| Compound | Space group | Method | Result |
|---|---|---|---|
| Ni₃AuIn₈ | Pm3̄m | vdW-DF-cx | cell volume 246.5 Å³; number of atoms in the cell 12 |
| Ba₃SnCl₂ | Immm | DFT-LDA | unit cell volume (Z = 2) 412.1 Å³ |
| SnCoGe | F4̄3m | revTPSS | volume of the conventional unit cell (Z = 4) 198.2 Å³; volume per atom 16.52 Å³ |
| CdFeF₄ | I4/mcm | PBE+U | unit cell volume (Z = 4) 313.2 Å³ |
| Na₆OS₂ | P3̄m1 | HSE06 hybrid DFT | cell volume 166.0 Å³; number of formula units Z 1 |
| chalcopyrite CuAlS2 | I-42d | vdW-DF2 | cell volume 322.2 Å³; number of formula units Z 4 |
| barium oxide | P4₂/mnm | DFT (PBEsol) | unit cell volume (Z = 4) 210.6 Å³; volume per atom 26.33 Å³ |
| BiGa₃N₄ | Pm | GFN1-xTB (tight binding) | volume of the conventional unit cell 115.1 Å³; number of formula units Z 1 |
| Ca₂CoNi₃ | C2/m | PET-OMat-S (machine-learned potential) | unit cell volume (12 atoms) 184.8 Å³ |
| AlGa2P2As | I-4m2 | DFT (PBEsol) | unit-cell volume (12 atoms) 252.7 Å³ |
| CdZnTe₂ | R3m | Stillinger-Weber (force field) | unit cell volume (hexagonal axes) 372.2 Å³; number of formula units Z 3; volume per atom 31.02 Å³ |
| wurtzite silicon carbide | - | r2SCAN meta-GGA | unit cell volume (4 atoms) 41.28 Å³; volume per atom 10.32 Å³ |
| Ca₂MgAsClI₂ | Pm | BEEF-vdW | unit cell volume (7 atoms) 269.6 Å³ |
| PbGe₃C₂ | P3m1 | DFT (PBEsol) | unit cell volume (Z = 1) 106.1 Å³; volume per atom 17.68 Å³ |
| Hf₂Sb | I4/mmm | DFT (PBEsol) | conventional cell volume (12 atoms) 256.4 Å³ |
| double perovskite strontium aluminum tantalate | Fm3̄m | r2SCAN+D3(BJ) | cell volume V (40 atoms) 468.0 Å³ |